Simulation summary

VMo2P (I-42m, No. 121), pair: Mo V by PET-OMATPES, in a cluster expansion on structures that the potential relaxed and DFT didn't => ordering energy from an MLIP-based cluster expansion -25 meV/atom